r²SCAN+rVV10 run on LiGaP2S6 in P-31c finished: unit-cell volume (Z = 2) = 395.2 Å³
DFT-LDA run on Rh₂CdPbGe₂ in Cm finished: volume of the conventional unit cell (Z = 2) = 209.4 Å³, volume per atom = 17.45 Å³
r²SCAN run on La₄Mg₃Ga in R3̄m finished: unit cell volume (hexagonal axes) = 721.7 Å³, number of atoms in the cell = 24
r²SCANh run on CuFeF6 in R-3 finished: unit cell volume (hexagonal axes) = 287.5 Å³, number of atoms in the cell = 24, volume per atom = 11.98 Å³
r²SCAN+U+rVV10 run on NiCr₂O₇ (nickel(II) dichromate) in Cmcm finished: volume of the unit cell (Z = 4) = 591.6 Å³, volume per atom = 14.79 Å³
r²SCAN run on UCr₂Si₂C in P4/mmm finished: unit cell volume = 81.60 Å³, number of atoms in the cell = 6, volume per atom = 13.60 Å³
GGA-PBEsol run on Ga₃BNP₃ in Amm2 finished: volume of the unit cell = 248.2 Å³, number of formula units Z = 2, volume per atom = 15.51 Å³
DFT-LDA run on rock-salt yttrium monoarsenide in Fm3̄m finished: unit cell volume = 185.1 Å³, number of atoms in the cell = 8
r²SCAN run on Na₂CoO₃ in C2/m finished: unit-cell volume = 239.8 Å³, number of atoms in the cell = 24
PET-OMAD-S (machine-learned potential) run on cubic gallium monoarsenide finished: unit-cell volume (Z = 4) = 181.7 Å³, volume per atom = 22.72 Å³
GGA-PBE run on rock-salt PbSe in Fm-3m finished: unit cell volume = 240.8 Å³, number of atoms in the cell = 8, volume per atom = 30.10 Å³
SevenNet-0 (machine-learned potential) run on NbW₂ in I4/mmm finished: unit-cell volume = 100.9 Å³, number of atoms in the cell = 6
r²SCAN run on SnSi₃C in Cm finished: unit cell volume = 352.9 Å³, number of formula units Z = 4
r²SCAN+D3(BJ) run on BiSeBr (bismuth selenide bromide) in P6₃mc finished: unit cell volume (Z = 2) = 190.2 Å³
r²SCAN run on Ba₂NiSi₃ in P6̄2m finished: cell volume V = 439.9 Å³, number of atoms in the cell = 18
PET-MAD-S 1.6 (machine-learned potential) run on In₄GaAlNP₅ in Cm finished: volume of the unit cell (24 atoms) = 530.1 Å³
PET-OMat-S (machine-learned potential) run on BaTi₂SnO₆ in P4/mmm finished: conventional cell volume (10 atoms) = 127.3 Å³
GGA-PBE run on La₂ScTiO₆ in Fm3̄m finished: volume of the conventional unit cell = 516.8 Å³, number of atoms in the cell = 40
r²SCAN run on CoBe₄Si in F4̄3m finished: cell volume V = 200.4 Å³, number of formula units Z = 4
r²SCAN+rVV10 run on IrTaO5 in Pmma finished: unit cell volume = 163.0 Å³, number of formula units Z = 2
PET-OMAD-S (machine-learned potential) run on Pt2Au in P-3m1 finished: conventional cell volume = 46.83 Å³, number of formula units Z = 1, volume per atom = 15.61 Å³
r²SCAN run on HfZr₂TiSi₃Ge in Pm finished: unit cell volume = 136.7 Å³, number of formula units Z = 1
GGA-PBE run on ordered Mg₀.₇₅Zn₀.₂₅O in Pm3̄m finished: volume of the unit cell = 78.23 Å³, number of atoms in the cell = 8
GGA-PBE run on Ag₂InTaO₅ in P4mm finished: cell volume V (9 atoms) = 135.1 Å³